Computed values

Ir3Mo (space group P63/mmc) by r²SCAN → % change in a per 1% change in cell volume 0.35, axial strain εc (%) at a volume strain of 1% 0.30
MnTe(100) (space group F-43m), alternative termination by r2SCAN+rVV10 (remark: may be polar) → surface energy σ 1.52 J/m²
MgLi2SbH (space group P4/mmm) by r²SCAN → V/N 15.4 A^3/atom
inverse spinel SnZn2O4 (space group Imma), V_Zn, Wyckoff 4c, x = 0.25, y = 0.25, z = 0.25, in the chemical potential limit that most favors the defect by r2SCAN with HSE06 band edges (remark: further charges may be stable) → E_f(q = +2, EF = E_VBM) 4.26 eV, E_f(q = +1, EF = E_VBM) 4.75 eV, E_f(q = 0, EF = E_VBM) 4.05 eV, E_f(q = -1, EF = E_VBM) 4.91 eV, E_f(q = -2, EF = E_VBM) 6.12 eV
Cu3Lu3SeS5 (space group P31m) by PBEsol → V/N 19.2 A^3/atom
Zn4Se3S (space group P-43m), V_S by HSE06 (remark: further charges may be stable) → (0/2+) defect level above the top of the valence band 1.56 eV, (0/2+) defect level below the bottom of the conduction band 1.03 eV, (2−/0) defect level above the top of the valence band 2.52 eV, (2−/0) defect level below the bottom of the conduction band 0.06 eV
VCr4Ga (space group C2/m) by r²SCAN → magnetic moment 0.00 μ_B/atom
CuCo2Ni3 (space group P-3m1) by PBEsol → density of states within about 0.2 eV of the Fermi energy 1.423 states/eV per atom, spin polarisation near the Fermi level -78.22 %, maximum site-projected spin moment 1.722 Bohr magnetons
K4PaNp3S8 (space group R-3m) by r2SCAN+rVV10 → intraband plasma frequency 0.86 eV, √⟨v_F²⟩ 1.73 ×10⁵ m/s, product of resistivity and mean free path 123 ×10⁻¹⁶ Ω m², smallest intraband plasma frequency 0.84 eV, ωp,max 0.90 eV, resistivity–mean free path product along the best axis 116 ×10⁻¹⁶ Ω m²
NiGaO3 (space group P-1) by r2SCAN+U → max. phonon frequency 708 1/cm, average phonon frequency 393 1/cm, first-moment Debye temperature 754 K, largest gap in the vibrational density of states (VDOS) 0 1/cm, zero-point energy (ZPE) 73.1 meV/atom, constant-volume specific heat capacity at 298 K 0.519 kJ/(kg K)
V6Hf2SiGe3 (space group C2) by r²SCAN → reflectance (589 nm) 54.90 %, index of refraction at 589 nm 3.307, index of refraction at 193 nm 1.964, extinction coefficient k at 193 nm 2.294
SnPtLaLi (space group F-43m) by HSE06 → calculated smallest direct gap 1.456 eV
Nb2Pt3 (space group Immm) by r²SCAN → ⟨ε2^inter⟩ (800–2500 nm) 33
Al3RhSc3Ge2 (space group P-62m) by r²SCAN → imaginary part of the dielectric constant due to interband transitions at 3 eV 16, imaginary part of the dielectric constant due to interband transitions at 5 eV 10
Zn2Au2Pd5 (space group C2/m) by r²SCAN → ρλ figure of merit along the worst transport axis 16.1 ×10⁻¹⁶ Ω m²
SnY5 (space group Cmmm) by r²SCAN → ρλ figure of merit along the worst transport axis 43.4 ×10⁻¹⁶ Ω m²
ZnMgBa4 (space group P4/mmm) by r²SCAN → ρλ figure of merit along the worst transport axis 73.3 ×10⁻¹⁶ Ω m², charge-current spin polarization Pj 4 %
wurtzite AlN (space group P63mc), C_N by HSE06 (remark: C_N(+4) may not be converged) → net magnetic moment of the defect with charge +4 1 Bohr magnetons
LaSF (space group P4/nmm) by r2SCAN shifted to the HSE06 gap → calculated excess of the optical onset over the energy gap 0.94 eV, direct absorption onset at α = 10 μm⁻¹ 4.26 eV, direct absorption coefficient at 589 nm 0.00 per μm, theoretical maximum power conversion efficiency of a 0.5 μm thick solar cell from direct absorption 3.2 %
Ga2Al2N3Sb (space group Cmm2) by r²SCAN (remark: without LO-TO splitting) → highest optical phonon frequency at Γ 547 1/cm
Sc2MgO (space group R-3m) by SevenNet-l3i5 (machine-learned potential) → c44 41.57 GPa, isotropic Poisson ratio (VRH) 0.318, polycrystalline longitudinal sound velocity 7.551 km s⁻¹, transverse sound velocity vt of the polycrystalline aggregate 3.902 km s⁻¹, Debye temperature ΘD from the average sound velocity 503.1 K
C7H15F6N2O2P (space group P21) by r2SCAN+rVV10 → n(O 2p) per atom summed over filled states 4.5, occupied O 2p band centre relative to the VBM -3.60 eV, n(N 2p) per atom summed over filled states 3.3, occupied N 2p band centre relative to the VBM -3.99 eV, n(F 2p) per atom summed over filled states 5.6, occupied F 2p band centre relative to the VBM -4.55 eV
RhBa4Sb (space group C2/c), Sb-121 Moessbauer spectrometry by r²SCAN → Sb Mössbauer isomer shift with respect to InSb 0.93 mm/s
Cr4NbTi (space group F-43m) by r²SCAN → CIELAB lightness L* 85, CIELAB a* -1, color parameter b* 4, CIELAB chroma 4